Calculated properties

1. LaCaNaH₆ (P3, no. 143): hybrid DFT (HSE06) calculated Eg (direct) 4.49 eV, calculated E_gap with SO coupling 4.06 eV
2. KSbI4 (C2/m), +1.5% biaxial strain in the (100) plane: r2SCAN+D3(BJ) energy difference ΔE with respect to the unstrained lattice 1.254 meV/atom, direction-averaged in-plane stress σip (positive for tension) 0.319 GPa